Q: What does r2SCAN give for La3Sc2Ge3 (space group P63/mcm)?
A: The resistivity times mean free path along worst axis is 46.1 ×10⁻¹⁶ Ω m² and the spin polarisation of current is 18 %.

Q: What does r2SCAN give for Ta4In (space group C2/m)?
A: The resistivity times mean free path along worst axis is 18.1 ×10⁻¹⁶ Ω m².

Q: What does r2SCAN give for RuPt3 (space group P4/mmm)?
A: The resistivity times mean free path along worst axis is 7.93 ×10⁻¹⁶ Ω m².

Q: What does r2SCAN give for Ca4CuAl3 (space group Pmm2)?
A: The resistivity times mean free path along worst axis is 120 ×10⁻¹⁶ Ω m².

Task: estimate the r2SCAN result for HfCu2Zn10 (space group Fmmm).
Answer: resistivity times mean free path along worst axis 18.3 ×10⁻¹⁶ Ω m²

Task: estimate the r2SCAN result for ErMgAg (space group P-62m).
Answer: resistivity times mean free path along worst axis 21.4 ×10⁻¹⁶ Ω m²

Task: estimate the r2SCAN result for BaCo2GeP (space group I4mm).
Answer: resistivity times mean free path along worst axis 36.5 ×10⁻¹⁶ Ω m²

Q: What does r2SCAN give for RuRhPt (space group I4mm)?
A: The resistivity times mean free path along worst axis is 8.92 ×10⁻¹⁶ Ω m².

Task: estimate the r2SCAN result for La5Ga (space group C2/m).
Answer: resistivity times mean free path along worst axis 24.5 ×10⁻¹⁶ Ω m² and spin polarisation of current 4 %

Task: estimate the r2SCAN result for Sc2Co3Ir (space group R-3m).
Answer: resistivity times mean free path along worst axis 14.0 ×10⁻¹⁶ Ω m² and spin polarisation of current 13 %

Q: What does r2SCAN give for Hf4In2BN (space group P-3m1)?
A: The resistivity times mean free path along worst axis is 43.9 ×10⁻¹⁶ Ω m².

Q: What does r2SCAN give for NaBaRh4P4 (space group Cmmm)?
A: The resistivity times mean free path along worst axis is 31.8 ×10⁻¹⁶ Ω m².

Task: estimate the r2SCAN result for TmRu2Ge2 (space group I4/mmm).
Answer: resistivity times mean free path along worst axis 18.9 ×10⁻¹⁶ Ω m²

Task: estimate the r2SCAN result for Ca3In2Ga4 (space group C2/m).
Answer: resistivity times mean free path along worst axis 41.3 ×10⁻¹⁶ Ω m²

Q: What does r2SCAN give for Fe3Pd (space group P4/mmm)?
A: The resistivity times mean free path along worst axis is 10.7 ×10⁻¹⁶ Ω m² and the spin polarisation of current is 67 %.

Q: What does r2SCAN give for Sr6Ag3Ge5 (space group Cm)?
A: The resistivity times mean free path along worst axis is 169 ×10⁻¹⁶ Ω m².